- Nb2RuAl3 (space group R-3m): N12 cell volume (hexagonal axes, Z = 3) 272.7 Å³
- BaCdGeTe4 (space group Ama2): r2SCAN+rVV10 cell volume V 1022 Å³, number of atoms in the cell 28
- Sb4Te4Se3S (space group P1): HSE (remark: doubtful: this method may have relaxed the cell to another structure than the given one) conventional cell volume 391.4 Å³, number of formula units Z 1
- Mo4AlC3 (space group P6_3/mmc): r²SCAN cell volume (16 atoms) 193.8 Å³
- A15 Mo3Ga (space group Pm-3n): vdW-DF-cx unit-cell volume 119.2 Å³, number of formula units Z 2, volume per atom 14.90 Å³
- VIr2Pt (space group P4/mmm): r²SCAN volume of the unit cell 56.40 Å³, number of atoms in the cell 4, volume per atom 14.10 Å³
- KNaPbPN (space group Pmm2): GGA-PBE unit cell volume (5 atoms) 136.0 Å³
- Ba2LaTaO6 (space group I4/m): r²SCAN unit cell volume 323.6 Å³, number of atoms in the cell 20, volume per atom 16.18 Å³
- ScInOBr2 (space group Pmmn): r2SCAN+rVV10 volume of the conventional unit cell (10 atoms) 249.9 Å³
- platinum(II,IV) oxide (space group Pm-3n): r²SCAN conventional cell volume (Z = 2) 175.1 Å³, volume per atom 12.51 Å³
- molybdenum dibromide dioxide (space group Cc): r2SCAN+rVV10 unit-cell volume 447.3 Å³, number of atoms in the cell 20, volume per atom 22.37 Å³
- TaWTe4 (space group P-6m2): optB88-vdW conventional cell volume (6 atoms) 164.1 Å³
- tungsten triselenide (space group P2_1/c): GGA-PBE unit-cell volume (Z = 4) 537.1 Å³
- Sc2CoIn (space group P4/mmm): r²SCAN unit cell volume (4 atoms) 76.44 Å³
- Hg3SSe2 (space group Cmc21): PET-OMat-S+D3(BJ) (machine-learned potential) unit-cell volume 679.7 Å³, number of formula units Z 4
- ZrTiIn2 (space group P4/mmm): r²SCAN unit cell volume 82.24 Å³, number of formula units Z 1